Calculated properties

Task: estimate the DFT-HSE06 result for a neutral vacancy on the zirconium sublattice (V(Zr)) (next to 3 Mg and 9 Zr) in Mg3Zr4 (P63/m) (28 atoms/cell).
Answer: DOS near E_F (about ±0.4 eV) 0.686 states/eV per atom

Q: What does r2SCAN+rVV10 with HSE06 band edges give for a zirconium atom occupying an yttrium lattice site (Zr(Y)) in BaYAgTe3 (Cmcm) (remark: further charges may be stable)?
A: The (+/0) level relative to the valence band maximum is 0.84 eV and the (+/0) level's depth below the conduction band minimum is 0.52 eV.

Q: What does DFT-r2SCAN give for BeCdPb2As4 (I-4) (uniaxially strained by -1.2% along [110])?
A: The DOS near E_F (about ±0.2 eV) is 0.057 states/eV per atom, the strain energy is 0.939 meV/atom and the tension-positive uniaxial stress is -0.914 GPa.

Q: What does DFT-HSE06 give for double perovskite Pr2CoTiO6 (remark: 4f levels left out)?
A: The calculated smallest direct band-gap energy E_g,dir is 3.88 eV.

Task: estimate the DFT-r2SCAN result for Y2ScInS6 (R3).
Answer: ordinary index of refraction n_o (E ⊥ c) 2.563 and refractive index n_c (E ∥ c) 2.557

Task: estimate the DFT-r2SCAN result for Gd2ZnO4 (C2/m).
Answer: largest on-site spin moment (sphere-integrated) 6.85 μB

Q: What does r2SCAN+rVV10 give for BiSbS3 (Pnma)?
A: The incompressibility is 30 GPa.

Q: What does r2SCAN with spin–orbit coupling give for LiCO2Br (Pmmn)?
A: The energy separation of the spin-split valence bands is 0.00 meV, the valence-band spin-splitting strength α_v is 0.00 eV Å, the spin splitting of the conduction band is 0.00 meV and the conduction-band spin-splitting constant α is 0.00 eV Å.

Q: What does PBEsol with spin–orbit coupling give for Sb2AsTe (R-3m)?
A: The critical temperature T_c (Coulomb pseudopotential μ* = 0.10) is 7.9 K and the critical temperature T_c (Coulomb pseudopotential μ* = 0.16) is 5.4 K.

Task: estimate the r2SCAN+U result for Fe6Ti4O15 (P-1).
Answer: effective DOS N_v (T = 300 K) 4.3e+20 cm^-3, E(VB) − E(VB−1) in the spin channel of the valence-band maximum 0.00 eV and ΔE to VB top of opposite spin 1.08 eV

Task: estimate the r2SCAN with HSE06 band edges result for a tellurium-on-calcium antisite (Te(Ca)) in CaTe2O5 (P21/c) (growth conditions giving the lowest defect formation energy) (remark: further charges may be stable).
Answer: formation energy in the +4 charge state with the Fermi level at the valence band maximum -5.42 eV, formation energy in the +3 charge state with the Fermi level at the valence band maximum -4.12 eV, formation energy in the +2 charge state with the Fermi level at the valence band maximum -3.47 eV, formation energy in the +1 charge state with the Fermi level at the valence band maximum -0.53 eV, formation energy in the 0 charge state with the Fermi level at the valence band maximum 2.05 eV and formation energy in the -1 charge state with the Fermi level at the valence band maximum 5.41 eV

Task: estimate the r2SCAN+D3(BJ)-ATM result for ScBiSe3 (Cm).
Answer: V/N 26.5 Å3/atom